Calculated properties

At the MACE-MPA-0 (machine-learned potential) level, CdIr₃ (Imm2) shows a highest zone-centre vibration of the computed cell of 191.3 cm⁻¹.
At the PET-OMat-S (machine-learned potential) level, Ca₂As (I4/mmm) shows a highest zone-centre vibration of the computed cell of 245.0 cm⁻¹.